Calculated properties

Calculations on VRh3 (Pm-3m) with r²SCAN yield a V 3d partial density of states at the Fermi level per eV per V atom of 0.53 and a Rh 4d partial density of states at the Fermi level per eV per Rh atom of 0.46.
Calculations on ordered Ba1.5Sr0.5Pd (C2/m) with r²SCAN+rVV10 yield a Ba 5d partial density of states at the Fermi level per eV per Ba atom of 0.48, a Sr 4d partial density of states at the Fermi level per eV per Sr atom of 0.32 and a Pd 4d partial density of states at the Fermi level per eV per Pd atom of 0.027.
Calculations on Sc4RhZn intermetallic (F-43m) with r²SCAN yield a Sc 3d partial density of states at the Fermi level per eV per Sc atom of 1.07, a Rh 4d partial density of states at the Fermi level per eV per Rh atom of 0.20 and a Zn 3d partial density of states at the Fermi level per eV per Zn atom of 0.017.
Calculations on Ta3VCr8 intermetallic (P3m1) with r²SCAN yield a Ta 5d partial density of states at the Fermi level per eV per Ta atom of 0.48, a V 3d partial density of states at the Fermi level per eV per V atom of 1.14 and a Cr 3d partial density of states at the Fermi level per eV per Cr atom of 0.84.
With r²SCAN, we obtain for LaPd2Al4 intermetallic (Pnma) a La 5d partial density of states at the Fermi level per eV per La atom of 0.66, a La 4f partial density of states at the Fermi level per eV per La atom of 0.080, a Pd 4d partial density of states at the Fermi level per eV per Pd atom of 0.15 and an Al 3p partial density of states at the Fermi level per eV per Al atom of 0.30.
Calculations on ErNiGa2 intermetallic (Cmcm) with r²SCAN yield an Er 5d partial density of states at the Fermi level per eV per Er atom of 0.54, a Ni 3d partial density of states at the Fermi level per eV per Ni atom of 0.30, a Ga 4s partial density of states at the Fermi level per eV per Ga atom of 0.021 and a Ga 4p partial density of states at the Fermi level per eV per Ga atom of 0.23.
Calculations on BaSrZn2In2 (P-3m1) with r²SCAN yield a Ba 5d partial density of states at the Fermi level per eV per Ba atom of 0.55, a Sr 4d partial density of states at the Fermi level per eV per Sr atom of 0.36, a Zn 3d partial density of states at the Fermi level per eV per Zn atom of 0.006, an In 5s partial density of states at the Fermi level per eV per In atom of 0.014 and an In 5p partial density of states at the Fermi level per eV per In atom of 0.51.
Calculations on yttrium indium oxide (Y3InO) (Ama2) with r²SCAN+rVV10 yield an Y 4d partial density of states at the Fermi level per eV per Y atom of 0.48, an In 5s partial density of states at the Fermi level per eV per In atom of 0.011, an In 5p partial density of states at the Fermi level per eV per In atom of 0.23 and an O 2p partial density of states at the Fermi level per eV per O atom of 0.021.
With r²SCAN+rVV10, we obtain for La2PdAgSb4 (P-4m2) a La 5d partial density of states at the Fermi level per eV per La atom of 0.44, a La 4f partial density of states at the Fermi level per eV per La atom of 0.12, a Pd 4d partial density of states at the Fermi level per eV per Pd atom of 0.48, an Ag 4d partial density of states at the Fermi level per eV per Ag atom of 0.088, a Sb 5s partial density of states at the Fermi level per eV per Sb atom of 0.025 and a Sb 5p partial density of states at the Fermi level per eV per Sb atom of 0.50.
With r²SCAN, we obtain for Y3Ir2Sn3 (Cmcm) an Y 4d partial density of states at the Fermi level per eV per Y atom of 0.53, an Ir 5d partial density of states at the Fermi level per eV per Ir atom of 0.45, a Sn 5s partial density of states at the Fermi level per eV per Sn atom of 0.023 and a Sn 5p partial density of states at the Fermi level per eV per Sn atom of 0.31.
Calculations on vanadium nickel phosphide (VNi4P16) (C2/c) with r²SCAN yield a V 3d partial density of states at the Fermi level per eV per V atom of 0.54, a Ni 3d partial density of states at the Fermi level per eV per Ni atom of 0.47 and a P 3p partial density of states at the Fermi level per eV per P atom of 0.18.
With r²SCAN+rVV10, we obtain for manganese hafnium selenide (MnHf3Se8) (R-3m) a Mn 3d partial density of states at the Fermi level per eV per Mn atom of 0.20, a Hf 5d partial density of states at the Fermi level per eV per Hf atom of 0.037 and a Se 4p partial density of states at the Fermi level per eV per Se atom of 0.19.